At the MACE-MPA-0 (machine-learned potential) level, Mn₃Pd₇ (C2/m) (remark: not the ground state) shows a volume of the conventional unit cell (Z = 2) of 307.7 Å³ and a volume per atom of 15.38 Å³. According to r2SCAN+rVV10, KNbV₂O₈ (C2/m) has a volume of the conventional unit cell (24 atoms) of 380.9 Å³ and a volume per atom of 15.87 Å³. At the r2SCAN level, Lu₄SnN₂S (P6̄m2) shows a volume of the conventional unit cell of 140.9 Å³, a number of formula units Z of 1 and a volume per atom of 17.62 Å³. At the PET-MAD-S 1.6 (machine-learned potential) level, PtCu (P3m1) shows a volume of the conventional unit cell (Z = 3) of 81.85 Å³. At the vdW-DF-cx level, MgGeO2 (P4/nmm) shows a volume of the conventional unit cell (8 atoms) of 105.8 Å³ and a volume per atom of 13.22 Å³. According to PET-OMat-S (machine-learned potential), O3-NaRhO2 (R-3m) has a volume of the conventional unit cell (hexagonal axes, Z = 3) of 133.5 Å³. According to vdW-DF3-opt2, Al4Sb3As (R-3m) has a volume of the conventional unit cell (hexagonal axes) of 536.2 Å³, a number of atoms in the cell of 24 and a volume per atom of 22.34 Å³. At the r2SCAN+rVV10 level, Sr₂CaSbN (P4/mmm) shows a volume of the conventional unit cell (Z = 1) of 129.6 Å³. At the r2SCAN level, TaNbP₂ (Pm) shows a volume of the conventional unit cell of 61.60 Å³ and a number of formula units Z of 1. According to PBE+D3(BJ), ordered W₀.₅Mo₀.₅S₂ (P6̄m2) has a volume of the conventional unit cell (6 atoms) of 104.0 Å³. According to PET-OMat-S (machine-learned potential), A15 V₃Al has a volume of the conventional unit cell (Z = 2) of 111.1 Å³. According to r2SCAN+rVV10, Ba4NpSe6 (R-3c) has a volume of the conventional unit cell (hexagonal axes) of 2168 Å³, a number of atoms in the cell of 66 and a volume per atom of 32.85 Å³. At the PBE level, HoCrC₂ (Cmcm) shows a volume of the conventional unit cell of 185.9 Å³, a number of atoms in the cell of 16 and a volume per atom of 11.62 Å³. At the r2SCAN+rVV10 level, InNb₂S₄ (R3̄m) shows a volume of the conventional unit cell (hexagonal axes) of 418.1 Å³, a number of formula units Z of 3 and a volume per atom of 19.91 Å³. At the PET-MAD-S 1.6 (machine-learned potential) level, ordered LaGa₀.₅Al₀.₅Si₂ (Amm2) shows a volume of the conventional unit cell of 322.1 Å³ and a number of atoms in the cell of 16. According to PBEsol, rock-salt BaS has a volume of the conventional unit cell (Z = 4) of 253.9 Å³. According to RPBE, HfMoO₄F₂ (Pmmm) has a volume of the conventional unit cell (Z = 1) of 129.9 Å³ and a volume per atom of 16.23 Å³. At the PBEsol level, TaWC (P3m1) shows a volume of the conventional unit cell (Z = 1) of 38.80 Å³. According to r2SCAN, Cu₉Ge (C2) has a volume of the conventional unit cell of 235.6 Å³ and a number of formula units Z of 2. At the HSE06 level, Ag2CdSnSeS3 (Pm) (remark: doubtful: this method may have relaxed the cell to another structure than the given one) shows a volume of the conventional unit cell of 214.2 Å³ and a number of formula units Z of 1. At the HSE06 level, ZnIn4As4S (R3m) shows a volume of the conventional unit cell (hexagonal axes, 30 atoms) of 808.1 Å³. At the r2SCAN+rVV10 level, PbBiReO₇ (P3̄) shows a volume of the conventional unit cell (Z = 2) of 336.2 Å³. At the rev-vdW-DF2 level, Sb₄AsTe₇ (P3̄m1) shows a volume of the conventional unit cell of 378.1 Å³, a number of atoms in the cell of 12 and a volume per atom of 31.51 Å³. At the PET-OMat-S (machine-learned potential) level, MnIr₄ (I4/m) (remark: not the ground state) shows a volume of the conventional unit cell of 141.4 Å³ and a number of formula units Z of 2. At the PET-MAD-S 1.6 (machine-learned potential) level, Rb₂NaZnF₆ (Fm3̄m) shows a volume of the conventional unit cell (40 atoms) of 592.9 Å³ and a volume per atom of 14.82 Å³. At the PET-OMAD-S (machine-learned potential) level, Cu4Zr2Te5S (Cm) shows a volume of the conventional unit cell of 560.8 Å³ and a number of atoms in the cell of 24. At the PBE level, YCdSn₂ (P4/mmm) shows a volume of the conventional unit cell of 100.8 Å³ and a number of formula units Z of 1. According to r2SCAN, ThAuSn (P6₃/mmc) has a volume of the conventional unit cell (6 atoms) of 152.2 Å³. According to PBEsol, BaCaP (P4/nmm) has a volume of the conventional unit cell of 172.9 Å³, a number of formula units Z of 2 and a volume per atom of 28.82 Å³. At the HSE06 level, Cs2Se (Fm-3m) shows a volume of the conventional unit cell of 603.0 Å³ and a number of formula units Z of 4. According to PET-OMat-S (machine-learned potential), HfMoVC2 (R3m) has a volume of the conventional unit cell (hexagonal axes) of 181.5 Å³, a number of formula units Z of 3 and a volume per atom of 12.10 Å³. According to r2SCAN, ZnCrWO₇ (P2₁) has a volume of the conventional unit cell of 327.0 Å³ and a number of atoms in the cell of 20.